| formula | space group | method | conventional cell volume [Å³] | number of atoms in the cell |
|---|---|---|---|---|
| OsRe | Pmma, orthorhombic | LDA | 55.48 | 4 |